First-principles data

Gd$_{3}$Ni$_{2}$Rh$_{2}$Si$_{4}$ [Immm] | r2SCAN | N(E$_{F}$): 0.45 per eV per atom
Br$_{6}$Fr$_{2}$Pa [Fm$\bar{3}$m] | HSE06 | calculated band-gap energy: 3.3 eV
La$_{2}$O$_{4}$Sr [Fd$\bar{3}$m], La$_\text{Sr}$ defect, in the growth limit that most favours this defect | r²SCAN with HSE06 band edges (remark: further charges may be stable) | E$_{f}$(q = +1, E$_{F}$ = E$_{VBM}$): -4.13 eV | E$_{f}$(q = -1, E$_{F}$ = E$_{VBM}$): 6.08 eV
AuMg$_{6}$Pd$_{5}$ [Cmmm] | r2SCAN | N(E$_{F}$): 0.36 per eV per atom
IPbTeTl [R3m] | r²SCAN+rVV10 | energy above the hull (EAH): 51 meV atom⁻¹ | cohesive energy of the solid: 2.91 eV/atom | density ρ: 7.27 g/cm³ | E$_{form}$ (SOC): -0.473 eV/atom
Ag$_{2}$CdSSe$_{3}$Si [Cm], In$_\text{Cd}$ defect | HSE06 | charge-state transition level (+/−) referenced to the VBM: 1.34 eV | charge-state transition level (+/−) under the CBM: 0.18 eV
LiFeF4 [C2/c] | r²SCAN+U | spacing between the uppermost valence band and the next one of like spin: 0.00 eV
BiO$_{6}$SbSr$_{2}$ [R$\bar{3}$], under 2 GPa | PBEsol | lowest zone-center optical phonon frequency (negative if imaginary): 72.26 1/cm | average high-frequency dielectric constant: 5.107 | zero-frequency electronic refractive index (directional average): 2.260 | Δn (n$_{e}$ − n$_{o}$): -0.101
CrO$_{3}$Y [Pnma], (001) surface plane, O termination above 2 O and Y | r²SCAN+U | energy separation of unfilled surface states below the conduction-band bottom: 0.84 eV | average surface stress (f$_{xx}$ + f$_{yy}$)/2 (positive in tension): 3.9 N/m
CaPb$_{2}$Te$_{3}$ [Immm], -1% uniaxial strain parallel to [010] | PBEsol | effective mass of electrons: 0.15 m_0
C$_{17}$H$_{20}$N$_{2}$ [P2$_{1}$] | r²SCAN+rVV10 | nearest-neighbour bond length d(C–H): 1.08 Å | nearest-neighbour bond length d(C–N): 1.28 Å | minimum C–C interatomic distance: 1.38 Å
Cr$_{2}$CuIO$_{6}$ [R3] | r2SCAN | total magnetic moment per atom: 0.6 μB/atom
FeHf$_{2}$Pt [P4/mmm] | r2SCAN | CIE L*: 75 | a* (CIELAB colour): 0.00 | colour coordinate b*: 1 | C*: 1
Fe3Ir [P-6m2] | r2SCAN | enthalpy of formation: 0.1 eV/atom
BiO$_{3}$Tm [R3c] | r2SCAN | G: 31 GPa | E: 80 GPa
CaF$_{6}$Ru [R$\bar{3}$] | r2SCAN | m$_{e}$* in the ab plane: 22 m_0 | electron effective mass along the c axis: 13 m_0
hexagonal GaO$_{3}$Y [P6$_{3}$cm], at 600 kelvin | r2SCAN | intragrain lattice thermal conductivity along a for a grain size of 100 nm: 3.3 W/(m K) | lattice thermal conductivity κ$_{L}$ of an individual 100 nm crystallite along the b axis: 3.3 W/(m K) | intragrain lattice thermal conductivity along c for a grain size of 100 nm: 5.0 W/(m K)
S$_{3}$SeW$_{2}$ [Pm], Re$_\text{W}$ defect, 1b site (0.49, 0.5, 1.0), under growth conditions most favorable to the defect | r²SCAN+rVV10 with HSE06 band edges | E$_{f}$(q = +1, E$_{F}$ = E$_{VBM}$): 0.20 eV | E$_{f}$(q = 0, E$_{F}$ = E$_{VBM}$): 1.20 eV
P63/m Nb3S4(10-10) on P-3m1 HfS2(0001) | r²SCAN+rVV10 | closest atomic contact across the interface: 2.50 Å | interfacial dipole: -1.62 eV
NbRu$_{3}$V$_{2}$ [P4/mmm] | r2SCAN | average QTAIM charge of Nb: 0.95 e | average QTAIM charge of V: 1.15 e | average QTAIM charge of Ru: -1.08 e
Ag$_{6}$Ge$_{4}$P$_{12}$Si$_{3}$Sn$_{3}$ [R3], (0001) surface plane | r²SCAN+rVV10 (remark: may be polar) | surface energy per unit area: 1.1 J/m2
Sr-terminated cubic perovskite-type SrVO$_{3}$(001) with a Ru(0001) overlayer | r²SCAN+rVV10 | work of separation: 1.25 J/m2 | work of adhesion W$_{ad}$ (at most 2γ_metal): 1.25 J/m2 | Young's contact angle: 128 °
Ga$_{4}$Sc$_{3}$Y [P4/mmm] | r2SCAN | 4d orbital population per Y atom (occupied states): 2.3 | E$_{F}$-referenced center of mass of the occupied Y 4d partial DOS: -2.56 eV | 3d orbital population per Sc atom (occupied states): 1.9 | E$_{F}$-referenced center of mass of the occupied Sc 3d partial DOS: -1.95 eV | 4s orbital population per Ga atom (occupied states): 1.2 | E$_{F}$-referenced center of mass of the occupied Ga 4s partial DOS: -6.74 eV
O$_{2}$Sn [P2$_{1}$/c] | r²SCAN+rVV10 | density ρ: 7.02 g/cm³ | decomposition energy ΔE$_{d}$ (compound minus competing phases): 11 meV atom⁻¹ | cohesive energy of the solid: 5.00 eV/atom; vs experimental value: O2Sn (P42/mnm): density = 6.95 g/cm³ (298 K); O2Sn (tetragonal, P42/mnm): cohesive energy = 4.7372 eV per atom (0 K)